DFT results

Ir$_3$RhY$_2$ in #166 by DFT (r2SCAN) → elastic tensor component C$_{11}$ 331 GPa, elastic tensor component C$_{12}$ 155 GPa, elastic tensor component C$_{13}$ 129 GPa, elastic tensor component C$_{33}$ 330 GPa, elastic tensor component C$_{44}$ 78.4 GPa, elastic tensor component C$_{14}$ 16.7 GPa
In$_3$AlPAs$_3$ in #8 by DFT-PBEsol → density of electronic states g(E) within roughly 0.4 eV on either side of the Fermi level 0.464 states/eV per atom, frequency of the highest optical mode at Γ in the computed cell 246.7 cm-1, energy of mixing ΔE$_{mix}$ (reference states: In$_4$PAs$_3$ and Al$_4$PAs$_3$, both in space group C2/m) 13.84 meV per atom
Ga$_2$InNAs$_2$ in #44, shear strain of +3.38% between the [100] and [001] directions by PET-OMAD-S (machine-learned potential) (remark: without LO-TO splitting) → ω$_{max}$(Γ) 436 cm-1
GaInSe$_3$ in #169 by hybrid DFT (HSE06) → calculated bandgap 2.3 eV
Ti2ZnGa in P4/mmm, +2.4% biaxial strain in the (001) plane by PBEsol+DMFT → maximum dynamically screened moment of a d shell in the paramagnetic state 0.340 μ_B, maximum equal-time d-shell moment 1.696 μ_B, effective mass enhancement 1.371
BiHf$_2$As in #160 by DFT (r2SCAN) → ΔE$_f$ -0.7 eV atom⁻¹
PdNi$_2$O$_4$ in #65 by r2SCAN+U → percent a-axis strain at 1% volumetric strain 0.48, percent change in lattice parameter b per 1% change in volume 0.32, linear strain along c (%) per 1% increase in volume 0.20
C$_5$H$_3$ClCuN$_2$O$_2$ in #57 by r2SCAN+rVV10 → crystal density 2.33 g cm⁻³
Ga$_3$AsTeSe$_2$ in #8 by HSE06 with spin–orbit coupling → Seebeck coefficient S of the undoped material in its most conductive direction at 600 K -171 μV/K, Seebeck coefficient S of the undoped material in its most conductive direction at 900 K -140 μV/K, Seebeck coefficient S of the undoped material at 600 K along the axis of second-highest conductivity -565 μV/K, Seebeck coefficient S of the undoped material at 900 K along the axis of second-highest conductivity -408 μV/K, zero-doping Seebeck coefficient at 600 K in the third most conductive principal direction -696 μV/K, zero-doping Seebeck coefficient at 900 K in the third most conductive principal direction -485 μV/K
C$_{16}$H$_{11}$N$_3$ in #2 by r2SCAN+rVV10 → pressure derivative of the band gap -138 meV/GPa, calculated ∂E$_g$/∂(ln V) 1.60 eV, calculated rate of change of the minimum vertical gap with the natural logarithm of volume 1.57 eV, bulk modulus −V(∂P/∂V) 11.6 GPa
NiGeP in #14 by DFT (r2SCAN) → ΔE$_f$ -0.3 eV atom⁻¹
TaTi$_3$N in #221 by PBEsol+DMFT → maximum dynamically screened moment of a d shell in the paramagnetic state 0.000 μ_B, maximum equal-time d-shell moment 1.563 μ_B, effective mass enhancement 1.125
TiPo$_3$O$_8$ in #206 by hybrid DFT (HSE06) → net magnetic moment μ 0.0 Bohr magnetons per atom
Zr$_2$CBi in #166 by DFT (r2SCAN) → EFG V$_{zz}$ (Bi) -56.5 ×10²¹ V/m², Bi quadrupolar asymmetry parameter η$_Q$ 0.00, Bi quadrupolar coupling constant C$_Q$ (absolute value) 576 MHz, frequency of the uppermost Bi NQR line 96.0 MHz
Ir$_3$Y$_3$Si$_2$ in #62 by DFT (r2SCAN) → EFG V$_{zz}$ (Si) 1.91 ×10²¹ V/m², Si quadrupolar asymmetry parameter η$_Q$ 0.93
AmNa$_2$F$_6$ in #2 by DFT (r2SCAN) → net magnetic moment μ 0.6 Bohr magnetons per atom